compound & symmetry & functional & remark & result \\
\hline
cubic potassium lutetium magnesium sulfide KLuMg6S8 & No. 225 & r²SCAN & - & volume of the unit cell 1247 Å³; number of atoms in the cell 64; volume per atom 19.48 Å³ \\
monoclinic calcium arsenide CaAs2 & No. 11 & r²SCAN & - & volume of the unit cell (6 atoms) 139.0 Å³ \\
W2CuCS2 & P3m1 & PET-OMAD-S (machine-learned potential) & - & unit cell volume (6 atoms) 84.60 Å³ \\
Cu2IrAg & C2/m & GGA-PBEsol & - & unit cell volume 108.7 Å³; number of atoms in the cell 8 \\
MoPtGa & Cmmm & HSE & doubtful: it relaxed to a cell whose proportions differ from the given one's by over 8% & unit-cell volume 181.8 Å³; number of atoms in the cell 12 \\
cubic scandium chromium fluoride ScCrF6 & No. 225 & r2SCAN+U & - & conventional cell volume (32 atoms) 480.3 Å³ \\
cubic perovskite BaRuO3 & - & GGA-PBE & - & cell volume V (5 atoms) 66.16 Å³ \\
monoclinic yttrium scandium telluride Y3ScTe8 & No. 5 & GGA-PBEsol & - & unit cell volume 681.0 Å³; number of atoms in the cell 24 \\
cubic Si3Sb4 & No. 227 & GGA-PBEsol & - & cell volume 1436 Å³; number of atoms in the cell 56; volume per atom 25.65 Å³ \\
CrAs & Pnma & vdW-DF2 & - & conventional cell volume (8 atoms) 144.3 Å³ \\
tetragonal VBO4 & No. 82 & r2SCAN+rVV10 & - & unit cell volume (12 atoms) 159.0 Å³ \\
tetragonal lead cadmium telluride PbCdTe2 & No. 140 & r²SCAN & - & cell volume V (16 atoms) 488.8 Å³ \\